DFT (r2SCAN) run on Er2Ni3Si5 in Ibam finished: unit-cell volume (Z = 4) = 584.0 Å³
DFT-PBEsol run on TlRbLi2Se2 in P4mm finished: unit-cell volume (6 atoms) = 149.2 Å³
DFT-PBE run on Sr4Te3Se in Pm-3m finished: unit-cell volume = 290.5 Å³, number of formula units Z = 1
DFT (r2SCAN) run on WReSiB in Pmmm finished: unit cell volume = 190.2 Å³, number of formula units Z = 4
PET-MAD-S 1.6 (machine-learned potential) run on WNbC2 in Pmm2 finished: cell volume V = 44.43 Å³, number of atoms in the cell = 4
DFT-PBEsol run on TaCoAl in P-62m finished: conventional cell volume (9 atoms) = 125.0 Å³
r2SCAN+D3(BJ) run on Ti3S5Se in Cm finished: unit cell volume = 352.0 Å³, number of atoms in the cell = 18, volume per atom = 19.56 Å³
DFT (r2SCAN) run on CoPS in Pmn21 finished: unit cell volume (6 atoms) = 80.71 Å³
r2SCAN+rVV10 run on MoCd7As15Se in P1 finished: unit cell volume = 592.8 Å³, number of formula units Z = 1
DFT (r2SCAN) run on NbVRu2Sb2 in Pm finished: unit cell volume = 451.4 Å³, number of atoms in the cell = 24
PET-OMat-S (machine-learned potential) run on Fe3Co2 in I4/mmm finished: unit-cell volume = 114.3 Å³, number of formula units Z = 2
hybrid DFT (HSE06) run on Cu3AgCd2Si2Te8 in C2 finished: volume of the conventional unit cell (32 atoms) = 928.7 Å³